DFT results

Formula & Space group & Functional & Volume of the conventional unit cell [Å³] & Number of formula units Z \\
\hline
LiNaCs2Ge2F12 & C2, no. 5 & PBEsol & 639.5 & 2 \\